- NaYbAu₂ in Cmcm, No. 63: PBE density 10.48 g/cm³, energy above the convex hull of competing phases 38 meV/atom, cohesive energy 2.78 eV atom⁻¹, density of states at the Fermi energy 0.67 per eV per atom